According to HISS, In2AlGaSe4 (I-42m) has a volume of the conventional unit cell of 405.2 Å³ and a number of formula units Z of 2.